DFT results

r2SCAN+rVV10 run on C22H18N4O4 (P-1, No. 2) finished: unit cell volume (Z = 1) = 425.8 Å³
MS1 run on RuPdAs (F-43m, No. 216) finished: unit cell volume = 186.8 Å³, number of atoms in the cell = 12